Simulation summary

RbIrF₆ (R3̄m) | derived from the RPA on formation and cohesion (on r2SCAN's orbitals) | random-phase approximation (RPA) formation energy E_f normalized per F atom -2.55 eV